DFT results

r²SCAN gives CaP₂O₆ [Cc, #9] a mean electron mass of 0.53 electron masses.
r2SCAN+rVV10 gives (C₄N₂S₆F₄)(AsF₆)₂ [P-1, #2] a mean electron mass of 3.80 electron masses.
r2SCAN+U gives NiMn₅(PO₄)₆ [R3, #146] a mean electron mass of 1.20 electron masses.
HSE predicts that Mg₂PbSiSb₄ [I-4, #82] has a mean electron mass of 0.28 electron masses.
GGA-PBEsol gives CuAl₂AsSe₂ [F222, #22] (remark: doubtful: it relaxed to a cell whose proportions differ from the given one's by over 8%) a mean electron mass of 0.13 electron masses.
r²SCAN gives the praseodymium zirconium fluoride PrZr₂F₁₁ [Ibam, #72] a mean electron mass of 3.10 electron masses.
GGA-PBEsol predicts that monoclinic AlNbO4 [C2/m] (+4.5% shear strain between [100] and [010]) (remark: doubtful) has a mean electron mass of 1.32 electron masses.
SCAN+rVV10 predicts that ScSiSe₃ [P-31m, #162] (remark: doubtful) has a mean electron mass of 0.92 electron masses.
r²SCAN gives NaLiTe [F-43m] a mean electron mass of 0.26 electron masses.
r²SCAN gives Zr₂N₂Se [Immm, #71] a mean electron mass of 0.52 electron masses.
HSE gives SrTa2O6 [C2/m] (+1.5% biaxial strain in the (100) plane, other dimensions held) a mean electron mass of 1.13 electron masses.
r2SCAN+rVV10 gives the cesium calcium uranium sulfide Cs₃Ca₂US₆ [C2/m, #12] a mean electron mass of 6.30 electron masses.
MS-PBEl predicts that Mg₂Zn₂S₃Te [Amm2, #38] has a mean electron mass of 0.22 electron masses.
r²SCAN gives Zr(SeO₄)₂ [Pnma, #62] a mean electron mass of 0.83 electron masses.
r²SCAN gives the copper indium gallium oxide Cu₂InGaO₄ [P-3m1, #164] a mean electron mass of 0.49 electron masses.
r2SCAN+rVV10 predicts that the potassium yttrium cadmium selenide KYCdSe₃ [Cmcm, #63] has a mean electron mass of 0.36 electron masses.
r2SCAN+rVV10 gives CsTlGeBr2Cl2 [I4mm] a mean electron mass of 0.34 electron masses.
r2SCAN+rVV10 predicts that FrAmI3 [Cmcm] has a mean electron mass of 0.51 electron masses.
r²SCAN predicts that Ba₃PoO₆ [P2₁/c, #14] has a mean electron mass of 0.74 electron masses.
GGA-PBEsol predicts that CsCdCoH6 [P312] (at 9 GPa) has a mean electron mass of 0.86 electron masses.
HSE12s+SOC gives the rubidium thallium oxide RbTlO [R3m, #160] a mean electron mass of 0.29 electron masses.
r2SCAN+rVV10 gives Ag2GeF8 [C2/m] a mean electron mass of 4.50 electron masses.
HSE gives MgAu2SnTe4 [I-4] a mean electron mass of 0.04 electron masses.
When GaSb (cubic (Td), F-43m) is measured, the electron mass is 0.042 m_e (single crystal). r2SCAN+rVV10 gives the gallium antimonide GaSb [R-3m, #166] a mean electron mass of 0.17 electron masses.